DFT results

Calculations on TiCoF6 (R-3) with r2SCAN+U yield a Neel temperature of 3.7 K, a mean field temperature of 4.8 K, a Curie Weiss temperature of -5.9 K, a magnon bandwidth of 0.93 meV and a fastest magnon speed of 0.60 km/s.
Calculations on CrAgF7 (P2_1/c) with r2SCAN+U+rVV10 (remark: the magnetic order is undecided) yield a net moment of 0.00 μB per atom.
Calculations on SnBr2 (Pnma) with r2SCAN and r2SCAN+rVV10 yield a static permittivity of 31.4.
Calculations on AgCuNb (P6_3/mmc) with r2SCAN meta-GGA yield a density of states within about 0.2 eV of the Fermi level of 0.303 states/eV per atom.
With r2SCAN meta-GGA, we obtain for Ru6Nb5Mg (Immm) a unscreened plasma energy of free electrons of 2.74 eV, a least unscreened plasma energy over polarisations of 2.69 eV, a lowest plasmon of 23.00 eV, a sunlight absorbed by an opaque piece of 39 %, a daylight through a 10 nm film of 12 % and a width of hyperbolic range of 0.00 eV.
With r2SCAN meta-GGA, we obtain for Ir2Co3Ca2B4 (Fmmm) a mean interband ε2 from 800 to 2500 nm of 29.
Calculations on a (101)-oriented zirconium monosulfide surface (I4_1md) (top layer a half layer of S, then Zr) with r2SCAN meta-GGA yield a work function of 3.89 eV.
Calculations on Ra2LuNpO6 (Fm-3m) with r2SCAN meta-GGA yield an energy above hull of 0.0 meV/atom, a cohesive energy of 6.27 eV/atom, a density of 9.63 g/cm³ and a formation energy with spin-orbit coupling of -3.421 eV/atom.